{"compound": "BeAl2SeS3", "space_group": "Pnma", "method": "HSE06+D3", "cell volume V (28 atoms) [Å³]": 538.2, "volume per atom [Å³]": 19.22}
{"compound": "Sc4AlGa3", "space_group": "Cm", "method": "GGA-PBEsol", "cell volume V (16 atoms) [Å³]": 306.9, "volume per atom [Å³]": 19.18}
{"compound": "CoNiSi2", "space_group": "Pmc21", "method": "PET-OMat-S (machine-learned potential)", "cell volume V [Å³]": 95.33, "number of formula units Z": 2, "volume per atom [Å³]": 11.92}
{"compound": "CsMgP", "space_group": "P4/nmm", "method": "r²SCAN", "cell volume V (Z = 2) [Å³]": 175.5}
{"compound": "Tl3Pr2TmTe6", "space_group": "C2/m", "method": "r²SCAN+rVV10", "cell volume V (Z = 2) [Å³]": 847.9}
{"compound": "AlScO3", "space_group": "P3m1", "method": "MACE-MPA-0 (machine-learned potential)", "cell volume V [Å³]": 58.35, "number of atoms in the cell": 5}
{"compound": "Ba2TlVO6", "space_group": "I4/m", "method": "SevenNet-0 (machine-learned potential)", "cell volume V [Å³]": 291.4, "number of formula units Z": 2}
{"compound": "zinc blende aluminum antimonide", "method": "GGA-PBE", "cell volume V [Å³]": 242.0, "number of atoms in the cell": 8, "volume per atom [Å³]": 30.25}